compound, symmetry, functional, result
BeCu, P4/nmm, GGA-PBEsol, unit cell volume (Z = 2) 38.08 Å³
Ag₂MgCa₃, P4/mmm, r2SCAN+SOC, unit cell volume 162.6 Å³; number of formula units Z 1